## tetragonal Al3Zn5Ca2 (P-4m2)
r2SCAN results
Im ε_inter at ħω = 3 eV: 14
Im ε_inter at ħω = 5 eV: 4.4

## triclinic C13H11NO4 (P-1)
r²SCAN+rVV10 results
minimum C–H interatomic distance: 1.08 Å
minimum C–O interatomic distance: 1.20 Å
minimum C–N interatomic distance: 1.29 Å
shortest C–C bond length: 1.36 Å

## As50Se50 glass
r²SCAN+rVV10 results
remark: a learned potential made the glass; its conductivities tend to be high
amorphous limit of thermal conductivity (Cahill–Pohl) at 300 K: 0.28 W/m-K
Cahill–Pohl κ_min in the high-temperature limit: 0.28 W/m-K
longitudinal sound speed c_L: 2.27 km/s
shear sound velocity: 1.21 km/s

## trigonal SnCrTlBr6 (P312)
r²SCAN+U+rVV10 results
density of states effective mass for electrons: 4.7 m_0
conduction band effective density of states N_c at 300 K: 2.5e+20 cm^-3
separation between the lowest conduction band and the next one of the same spin: 0.02 eV
effective mass of a hole (m*_h): 4.9 m_0
valence band DOS mass: 3.4 m_0
valence-band effective DOS at 300 K: 1.6e+20 cm^-3